DFT results

La3Y2Ag3 (Immm) by r²SCAN -> absorption of a small sphere in water (400 to 700 nm) 24 μm²/μm³, absorption of a small sphere in water (700 to 1350 nm) 6.4 μm²/μm³
TiNiAg (I4mm) by r²SCAN -> absorption of a small sphere in water (400 to 700 nm) 9.4 μm²/μm³, absorption of a small sphere in water (700 to 1350 nm) 4.7 μm²/μm³
TaNi₅Zn₂ (I4/mmm) by r²SCAN -> absorption of a small sphere in water (400 to 700 nm) 9.9 μm²/μm³, absorption of a small sphere in water (700 to 1350 nm) 3.1 μm²/μm³
Cu₂TaGe (P4/mmm) by r²SCAN -> absorption of a small sphere in water (400 to 700 nm) 11 μm²/μm³, absorption of a small sphere in water (700 to 1350 nm) 6.4 μm²/μm³
Mg2AgN (Cmcm) by r²SCAN -> absorption of a small sphere in water (400 to 700 nm) 36 μm²/μm³, absorption of a small sphere in water (700 to 1350 nm) 4.7 μm²/μm³
CuInSn (C2/m) by r²SCAN -> absorption of a small sphere in water (400 to 700 nm) 8.4 μm²/μm³, absorption of a small sphere in water (700 to 1350 nm) 1.8 μm²/μm³
Hf₃Rh (P4/mmm) by r²SCAN -> absorption of a small sphere in water (400 to 700 nm) 17 μm²/μm³, absorption of a small sphere in water (700 to 1350 nm) 5.5 μm²/μm³
La₂Ni₃IrGe₄ (P4mm) by r²SCAN -> absorption of a small sphere in water (400 to 700 nm) 21 μm²/μm³, absorption of a small sphere in water (700 to 1350 nm) 6.8 μm²/μm³
CaCuGa2Al (I-4m2) by r²SCAN -> absorption of a small sphere in water (400 to 700 nm) 15 μm²/μm³, absorption of a small sphere in water (700 to 1350 nm) 8.4 μm²/μm³
NbNi₂Pd₃ (Cmmm) by r²SCAN -> absorption of a small sphere in water (400 to 700 nm) 9.3 μm²/μm³, absorption of a small sphere in water (700 to 1350 nm) 3.2 μm²/μm³
Sr2Ca2Zn3Si5 (P-6m2) by r²SCAN -> absorption of a small sphere in water (400 to 700 nm) 16 μm²/μm³, absorption of a small sphere in water (700 to 1350 nm) 6.6 μm²/μm³
Ca₂Pt₃Al₉ (Cmcm) by r²SCAN -> absorption of a small sphere in water (400 to 700 nm) 8.3 μm²/μm³, absorption of a small sphere in water (700 to 1350 nm) 3.6 μm²/μm³
ε-NiIn by r²SCAN -> absorption of a small sphere in water (400 to 700 nm) 21 μm²/μm³, absorption of a small sphere in water (700 to 1350 nm) 4.5 μm²/μm³
Ca₃CuZn (C2/m) by r²SCAN -> absorption of a small sphere in water (400 to 700 nm) 48 μm²/μm³, absorption of a small sphere in water (700 to 1350 nm) 4.0 μm²/μm³
ordered Ba₀.₂₅Sr₀.₇₅Al₂ (P3m1) by r²SCAN -> absorption of a small sphere in water (400 to 700 nm) 17 μm²/μm³, absorption of a small sphere in water (700 to 1350 nm) 5.2 μm²/μm³
Sr₂Pt₃ZnAl₄ (P-4m2) by r²SCAN -> absorption of a small sphere in water (400 to 700 nm) 29 μm²/μm³, absorption of a small sphere in water (700 to 1350 nm) 4.3 μm²/μm³